Q: What does HISS give for SrAu4P2 (R-3m, rhombohedral)?
A: The unit cell volume (hexagonal axes, Z = 3) is 416.1 Å³.

Q: What does HSE give for Sr7Sn23Sb2O32 (P1, triclinic)?
A: The unit cell volume is 1217 Å³ and the number of formula units Z is 1.